Computed values

When CdTiTeO6 in P312 is calculated with r2SCAN+rVV10 (remark: doubtful), the hole mass (harmonic mean over directions) is 1.838 m_e.

We ran r2SCAN meta-GGA on MgNbPd2 in P4/mmm and found that its quadrupole coupling size (Nb) is 1.40 MHz, its highest NQR line (Nb) is 0.233 MHz, its field gradient Vzz (Pd) is 1.87 ×10²¹ V/m², its field gradient's asymmetry (Pd) is 0.00, its quadrupole coupling size (Pd) is 29.8 MHz and its highest NQR line (Pd) is 8.95 MHz.

We ran r2SCANh on bismuth pyrotitanate (Bi₂Ti₂O₇) in P2₁ and found that its computed least direct gap is 3.73 eV, its computed band gap with spin-orbit coupling is 3.58 eV, its density is 7.42 g/cm³ and its energy above competing phases is 20 meV/atom. Measurements on Bi2Ti2O7 (Fd-3m) find a band gap of 3.0 eV. Measurements on Bi2Ti2O7 (pyrochlore, Fd-3m) find a band gap of 2.8 eV (approximate).

When titanium monoaluminide (TiAl) in Pnma is calculated with r2SCAN meta-GGA, the shear modulus is 73.7 GPa, the Young's modulus is 182 GPa, the Poisson ratio is 0.24, the density is 3.86 g/cm³, the hydrostatic bulk modulus is 115 GPa and the universal anisotropy index is 1.1. In the lab, TiAl (P4/mmm) shows a density of 3.8 g/cm³. In the lab, TiAl (γ, P4/mmm) shows a shear modulus of 75.7 GPa (298 K), a Young's modulus of 175 GPa, a Poisson's ratio of 0.238 and a bulk modulus of 110 GPa (298 K).

We ran r2SCAN+rVV10 shifted to the HSE06 gap on Pb2PtBr8 in C2/m and found that its computed onset above band gap is 0.32 eV, its onset of direct absorption at 10 per μm is 2.82 eV, its direct absorption at 589 nm is 0.00 per μm and its efficiency of an ideal solar cell 0.5 μm thick by direct absorption is 13.9 %.

When a Pb_{Se}⁰ center in SnPb₃S₃Se in R3m (32-atom cell, from the pure elements) is calculated with vdW-DF-cx (remark: doubtful: it includes the strain energy of another functional's geometry), the defect formation energy is 3.15 eV.

When PdCaSeO₆ in P312 is calculated with r2SCAN+D3(BJ)-ATM, the volume is 12.0 Å³ per atom.

We ran r2SCAN+rVV10 on Nb₂CS₂ in P3̄m1 and found that its layer strain when freed is 0.0 %, its layer spacing in the crystal is 8.64 Å and its shortest contact between layers is 3.56 Å.

When montroydite (HgO) in Pnma (at 300 K) is calculated with r2SCAN+rVV10, the lattice thermal conductivity (a) is 10 W/(m K), the lattice thermal conductivity (b) is 1.5 W/(m K) and the lattice thermal conductivity (c) is 2.1 W/(m K).

We ran r2SCAN meta-GGA on Si₃C₂ in Imm2 and found that its volume is 11.8 Å³ per atom.

When antimony diffusing interstitially in zinc-blende aluminium arsenide (1+ charge state) is calculated with r2SCAN meta-GGA, the migration barrier (in all three dimensions) is 0.94 eV.

We ran r2SCAN meta-GGA on amorphous Si₀.₄K₀.₂₇Al₀.₂Ge₀.₁₃Ox (remark: a learned potential made the glass) and found that its static dielectric constant is 5.650.